Compound & Space group & Functional & Result \\
\hline
MnCoLaSrO6 & Cm & r²SCAN+U shifted to the HSE06 gap & refractive index at 589 nm (along b) 2.59; refractive index at 589 nm (at 3° from c) 2.61; refractive index at 589 nm (nearly perpendicular to the bc plane) 2.98 \\
C11H11BrS3Si & P-1 & r²SCAN+rVV10 shifted to the HSE06 gap & refractive index at 589 nm (at 46° from c) 1.63; refractive index at 589 nm (at 33° from a) 2.01; refractive index at 589 nm (at 37° from b) 2.09 \\
PdK2P2S6 & Pnma & r²SCAN+rVV10 shifted to the HSE06 gap & refractive index at 589 nm (along a) 2.26; refractive index at 589 nm (along b) 2.46; refractive index at 589 nm (along c) 2.55 \\
C3H10Mn2N2Se2 & Cmc21 & r²SCAN+rVV10 shifted to the HSE06 gap & refractive index at 589 nm (along a) 1.92; refractive index at 589 nm (along b) 1.98; refractive index at 589 nm (along c) 2.00 \\